1. N3OTi4 (Pm-3m), dilute Si impurity: DFT (r2SCAN) (remark: it replaces Ti; with a chemical potential of -1.0 eV for the replaced atom) heat of solution ΔH_sol from the pure element 2.83 eV